Simulation summary

* cubic MgCNi3 in Pm-3m, cubic: revPBE unit cell volume (Z = 1) 56.72 Å³